DFT results

Within r2SCAN+U, rhombohedral manganese iron ruthenium oxide Mn$_{2}$FeRuO$_{6}$ [R3] is found to have a unit cell volume (hexagonal axes, Z = 3) of 321.9 Å³.
orthorhombic Cd$_{5}$S$_{3}$Te$_{2}$ [Imm2] was studied in DFT-r2SCAN, where its unit-cell volume equals 578.4 Å³, its number of formula units Z equals 2 and its volume per atom equals 28.92 Å³.
Within DFT-r2SCAN, Ac4Fe4NiGe7 [Cm] is found to have a conventional cell volume (Z = 2) of 683.5 Å³.
cubic intermetallic ScRh$_{2}$Tl [Fm$\bar{3}$m] was studied in DFT-r2SCAN, where its volume of the conventional unit cell equals 268.3 Å³, its number of atoms in the cell equals 16 and its volume per atom equals 16.77 Å³.
Within DFT-r2SCAN, NaH [Fm-3m] is found to have a unit cell volume (8 atoms) of 110.4 Å³.
cubic uranium nickel silicide U$_{3}$Ni$_{6}$Si$_{2}$ [Im$\bar{3}$m] was studied in DFT-r2SCAN, where its unit cell volume (Z = 4) equals 636.7 Å³ and its volume per atom equals 14.47 Å³.
Sr6Sb3O2 [I4/mmm] was studied in DFT-r2SCAN, where its unit cell volume (Z = 2) equals 665.0 Å³.
Within SCAN, TaPd [P4/nmm] is found to have a volume of the unit cell (4 atoms) of 64.54 Å³ and a volume per atom of 16.13 Å³.
orthorhombic sodium tantalum oxide [Cmcm] was studied in DFT-r2SCAN, where its unit cell volume equals 470.8 Å³ and its number of formula units Z equals 8.
orthorhombic lutetium hafnium nitride Lu$_{3}$HfN$_{4}$ [Cmmm] was studied in MS-PBEl, where its volume of the conventional unit cell equals 205.6 Å³ and its number of atoms in the cell equals 16.
Within MACE-MPA-0 (machine-learned potential), tetragonal lithium strontium tantalum telluride Li$_{2}$SrTa$_{2}$Te$_{7}$ [I4/mmm] is found to have a unit-cell volume of 679.3 Å³ and a number of atoms in the cell of 24.
Within mBEEF, cubic intermetallic Ti$_{6}$PdSn [Pm$\bar{3}$] is found to have a unit cell volume of 133.5 Å³ and a number of atoms in the cell of 8.